Calculated properties

Rh2O3(II)-type iron sesquioxide [Pbcn, #60]
functional: r2SCAN
cell volume V (Z = 4): 200.4 Å³

Na₂BeSiSe₄ [I-4, #82]
functional: r2SCAN
cell volume V (16 atoms): 375.7 Å³
volume per atom: 23.48 Å³

rock-salt rubidium chloride
functional: SevenNet-0 (machine-learned potential)
unit cell volume: 302.5 Å³
number of formula units Z: 4
volume per atom: 37.81 Å³

rock-salt YbS [Fm-3m]
functional: r2SCAN+D4
unit-cell volume: 169.5 Å³
number of formula units Z: 4

Mn5O4 [Cm]
functional: r2SCAN
volume of the conventional unit cell (18 atoms): 206.8 Å³

ordered Hg₀.₆Zn₀.₄Te [R3m, #160]
functional: r2SCAN+D4
unit cell volume (hexagonal axes, 30 atoms): 966.0 Å³

Mn₄Co₃CuZn₈ [Fmmm, #69]
functional: SevenNet-0 (machine-learned potential)
unit cell volume: 820.0 Å³
number of atoms in the cell: 64

Nb4VCo5 [P4/mmm]
functional: PBEsol
cell volume V: 131.4 Å³
number of atoms in the cell: 10
volume per atom: 13.14 Å³

Ni₄AgCuSn₂ [R-3m, #166]
functional: MACE-MPA-0 (machine-learned potential)
cell volume (hexagonal axes, 24 atoms): 337.3 Å³
volume per atom: 14.05 Å³

CaB2O4 [Pbcn]
functional: HSE06
cell volume V (28 atoms): 312.2 Å³

CaRhGaGe₂ [I-4m2, #119]
functional: r2SCAN
unit cell volume: 182.4 Å³
number of atoms in the cell: 10

YZnNiPb2 [I-4m2]
functional: PBEsol
unit cell volume (10 atoms): 216.5 Å³

CsLiTeBr4Cl2 [C2]
functional: r2SCAN
cell volume (Z = 2): 668.3 Å³

Al₄As₃Sb [I-42m, #121]
functional: PBEsol
unit cell volume: 390.5 Å³
number of formula units Z: 2

antifluorite potassium hexachloropalladate
functional: r2SCAN+rVV10
volume of the unit cell: 889.6 Å³
number of atoms in the cell: 36
volume per atom: 24.71 Å³

CoPdSi₂ [P2₁/m, #11]
functional: PBE
cell volume (8 atoms): 106.8 Å³

Sc₄HfRu [P4/mmm, #123]
functional: r2SCAN
cell volume (Z = 1): 131.6 Å³
volume per atom: 21.93 Å³

Y₄ZnN₄O [P-43m, #215]
functional: SevenNet-0 (machine-learned potential)
volume of the unit cell (Z = 1): 147.4 Å³

WPd₄ [I4/m, #87]
functional: PBEsol
unit cell volume: 145.3 Å³
number of formula units Z: 2

In₃O₃F₂ [C2/m, #12]
functional: HSE06
cell volume V: 1084 Å³
number of formula units Z: 8

AgInS₂ (AIS) [R-3m, #166]
functional: PBE
volume of the conventional unit cell (hexagonal axes, Z = 3): 244.3 Å³

Ba₂Ir₂Al [C2/c, #15]
functional: PBE
unit cell volume (Z = 4): 507.8 Å³
volume per atom: 25.39 Å³

LuSc₂AlO₆ [R3, #146]
functional: r2SCAN
unit cell volume (hexagonal axes): 338.6 Å³
number of atoms in the cell: 30

3R-niobium diselenide
functional: LDA
unit cell volume (hexagonal axes, Z = 3): 184.6 Å³

Nb4O5 [P42/nmc]
functional: PBEsol
unit cell volume: 209.7 Å³
number of formula units Z: 2

La2IrB10 [Pbam]
functional: r2SCAN
unit cell volume: 283.4 Å³
number of atoms in the cell: 26
volume per atom: 10.90 Å³

ordered Mg₀.₇₅Cd₀.₂₅S₀.₂₅Te₀.₇₅ [R3m, #160]
functional: HSE06
unit cell volume (hexagonal axes): 746.2 Å³
number of atoms in the cell: 24

Rb₄AuBr₃ [Cmmm, #65]
functional: PBEsol
cell volume V (16 atoms): 645.1 Å³

Ti₅AgAl₄ [P4/mmm, #123]
functional: LDA
unit cell volume (Z = 1): 154.1 Å³

VSnS3Se [Ima2]
functional: PBEsol
unit cell volume (Z = 4): 521.2 Å³
volume per atom: 21.72 Å³

CsKSn2Sb2 [P3m1]
functional: r2SCAN+rVV10
volume of the conventional unit cell: 229.7 Å³
number of formula units Z: 1

NiCuAl₄ [C2/m, #12]
functional: PET-OMat-S (machine-learned potential)
volume of the unit cell (Z = 2): 166.8 Å³